First-principles data

Sb4GaNAs4 [I-4] by HSE → unit cell volume (Z = 2) 486.4 Å³, volume per atom 24.32 Å³
tetragonal Ag23Au(PO4)8 [I-4] by r²SCANh → conventional cell volume 1742 Å³, number of atoms in the cell 128
trigonal RbNiO6I [P312] by PET-OMat-S (machine-learned potential) → unit cell volume 142.8 Å³, number of atoms in the cell 9
rhombohedral Ag3CuCl2Br2 [R-3m] by GFN1-xTB (tight binding) → unit-cell volume (hexagonal axes, Z = 3) 523.8 Å³, volume per atom 21.83 Å³